Calculations on Ti2ScB6 [R-3m] with PBEsol yield a mean linear thermal expansion coefficient at 300 K of 4.966 10⁻⁶/K, a mean Grüneisen parameter at 300 K of 1.262, a heat capacity at constant pressure at 300 K of 135.99 J/(mol K) and an entropy at 298.15 K of 86.580 J/(mol K).
Experiment gives CsH (Fm-3m) a heat capacity of 40.6 J/(mol K) (298 K). With PBEsol, we obtain for rock-salt CsH [Fm-3m] (remark: doubtful) a mean linear thermal expansion coefficient at 300 K of 35.99 10⁻⁶/K, a mean Grüneisen parameter at 300 K of 1.019, a heat capacity at constant pressure at 300 K of 41.38 J/(mol K) and an entropy at 298.15 K of 72.18 J/(mol K).